Crystal	Symmetry	Theory	Remark	Result	expt.
tetragonal Ba$_{4}$CaTi$_{5}$O$_{15}$	No. 123	HSE	-	clamped-ion dielectric permittivity ε(∞) 5.35; refraction index 2.31; Δn 0.003; R (below E$_{g}$) 0.157; electronic polarizability volume 44.1 Å³ per formula unit	-
cubic KI	No. 225	r2SCAN and r2SCAN+rVV10	-	clamped-ion dielectric permittivity ε(∞) 2.78; ionic permittivity 1.94; refraction index 1.67; Δn 0.000; R (below E$_{g}$) 0.063; electronic polarizability volume 7.64 Å³ per formula unit	electronic permittivity = 2.65 (square of refractive index), refractive index = 1.6731 (at 546 nm, 293 K)
rhombohedral Bi$_{2}$NiAlO$_{6}$	No. 146	HSE	-	clamped-ion dielectric permittivity ε(∞) 7.45; refraction index 2.73; Δn 0.384; R (below E$_{g}$) 0.215; electronic polarizability volume 19.2 Å³ per formula unit	-
monoclinic K$_{5}$NaCe$_{2}$(SO$_{4}$)$_{6}$	No. 12	HSE	-	clamped-ion dielectric permittivity ε(∞) 2.44; refraction index 1.56; Δn 0.044; R (below E$_{g}$) 0.048; electronic polarizability volume 42.0 Å³ per formula unit	-
rhombohedral Zn$_{2}$Sc$_{2}$O$_{5}$	No. 160	r²SCAN	-	clamped-ion dielectric permittivity ε(∞) 4.10; ionic permittivity 11.7; refraction index 2.02; Δn 0.047; R (below E$_{g}$) 0.115; electronic polarizability volume 13.3 Å³ per formula unit	-
trippkeite CuAs$_{2}$O$_{4}$	-	HSE	-	clamped-ion dielectric permittivity ε(∞) 3.58; refraction index 1.89; Δn 0.201; R (below E$_{g}$) 0.095; electronic polarizability volume 11.5 Å³ per formula unit	refractive index = 2.12 (trippkeite, at 589 nm, along c)
6H-perovskite Ba$_{3}$MgSb$_{2}$O$_{9}$	-	HSEsol	-	clamped-ion dielectric permittivity ε(∞) 3.60	-
LiNbMoO6	Pbcn	r2SCANh	-	clamped-ion dielectric permittivity ε(∞) 4.56; frequency of the lowest-lying optic mode at the zone centre -69 cm-1; highest phonon frequency at Γ with the non-analytical term correction 996 cm-1	-
K3Ho(PO4)2	P21/m	HSE	-	clamped-ion dielectric permittivity ε(∞) 2.62; refraction index 1.62; Δn 0.038; R (below E$_{g}$) 0.056; electronic polarizability volume 16.1 Å³ per formula unit	-
Mg3Ta2O8	C2/c	r²SCAN	-	clamped-ion dielectric permittivity ε(∞) 3.46; ionic permittivity 7.75; refraction index 1.86; Δn 0.094; R (below E$_{g}$) 0.091; electronic polarizability volume 17.2 Å³ per formula unit	-
monoclinic BaTi(AsO$_{4}$)$_{2}$	No. 12	r²SCAN	-	clamped-ion dielectric permittivity ε(∞) 3.52; ionic permittivity 13.2; refraction index 1.88; Δn 0.071; R (below E$_{g}$) 0.093; electronic polarizability volume 19.4 Å³ per formula unit	-
orthorhombic CaYGa$_{3}$O$_{7}$	No. 35	r²SCAN	has imaginary modes	clamped-ion dielectric permittivity ε(∞) 3.41; refraction index 1.85; Δn 0.033; R (below E$_{g}$) 0.088; electronic polarizability volume 16.9 Å³ per formula unit; maximum polar-mode LO frequency ω$_{LO}$ 819 cm-1	-
Pr2Ta2O7Cl2	C2/m	HSE	-	clamped-ion dielectric permittivity ε(∞) 4.27; refraction index 2.07; Δn 0.061; R (below E$_{g}$) 0.121; electronic polarizability volume 24.1 Å³ per formula unit	-
Ca3ZrSi2O9	P21/c	HSE	-	clamped-ion dielectric permittivity ε(∞) 3.00; refraction index 1.73; Δn 0.025; R (below E$_{g}$) 0.072; electronic polarizability volume 18.7 Å³ per formula unit	refractive index = 1.652 (baghdadite, at 589 nm, least principal value)
Mg2InSbO6	R3	HSE	-	clamped-ion dielectric permittivity ε(∞) 3.57; refraction index 1.89; Δn 0.008; R (below E$_{g}$) 0.095; electronic polarizability volume 12.4 Å³ per formula unit	-
monoclinic Ba$_{3}$Co$_{2}$RuO$_{9}$	No. 8	r2SCAN+U and HSE06	-	clamped-ion dielectric permittivity ε(∞) 5.53; ionic permittivity 13.2; refraction index 2.35; Δn 0.339; R (below E$_{g}$) 0.163; electronic polarizability volume 28.5 Å³ per formula unit	-